Simulation summary

crystal; symmetry; case; theory; remark; result
(100)-oriented La3AgZn2 surface; P4/mmm; terminated by AgZn2 over 3 La; DFT-r2SCAN; -; work function φ 4.03 eV
ZrTaAlC; P-6m2; -; revTPSS; -; cell volume per atom 15.5 A^3/atom
MgIrGe2; Cmcm; -; DFT-r2SCAN; -; "average Mg Bader charge 1.62 e; average Ir Bader charge -1.64 e; average Ge Bader charge 0.01 e"
ZrMoGa; Imma; -; DFT-r2SCAN; -; "orbital-resolved DOS at EF for Zr 4d (eV⁻¹ per Zr atom) 1.11; orbital-resolved DOS at EF for Mo 4d (eV⁻¹ per Mo atom) 0.72; orbital-resolved DOS at EF for Ga 4s (eV⁻¹ per Ga atom) 0.013; orbital-resolved DOS at EF for Ga 4p (eV⁻¹ per Ga atom) 0.15"
Sc5Ga2Ge2; Cmce; -; DFT-r2SCAN; -; theoretical energy gap 0.00 eV
CsKPdI4; Pmmm; -; DFT-PBEsol; doubtful; "⟨ε∞⟩ 3.609; n∞ (orientational average) 1.900"
AgPSnS4; Imma; -; PET-OMAD-S (machine-learned potential); -; cell volume per atom 20.5 A^3/atom
CaPdCuGe2; I-4m2; -; MS-PBEl; -; formation enthalpy -0.57 eV atom⁻¹
Na2MgMnO4; P2/m; -; r2SCAN+U; -; "3d orbital population per Mn atom (occupied states) 4.8; Mn 3d-band center vs. VBM (occupied states) -3.94 eV; 2p orbital population per O atom (occupied states) 5.2; O 2p-band center vs. VBM (occupied states) -2.33 eV"
Rb3Pd2O6; R-3; -; DFT-r2SCAN; -; "zz component of the Rb electric-field-gradient tensor in its principal axis system -6.15 ×10²¹ V/m²; η of the EFG at Rb 0.95; Rb quadrupolar coupling constant CQ (absolute value) 19.8 MHz; highest pure quadrupole resonance frequency of rubidium 11.3 MHz"
MgZn2Rh3O8; R-3m; -; DFT-r2SCAN; -; "d ln μ/d ln V of the magnetic moment μ 0.60; bulk modulus (K) 185 GPa"
Mg2Al; Cmcm; -; DFT-r2SCAN; -; "Drude plasma energy ħΩ_p 7.86 eV; rms band velocity at the Fermi level 10.9 ×10⁵ m/s; resistivity–mean free path product (ρλ) 9.25 ×10⁻¹⁶ Ω m²; ħω_p,min 7.53 eV; maximum Drude plasma frequency 8.05 eV; ρλ along the most favorable axis 8.75 ×10⁻¹⁶ Ω m²"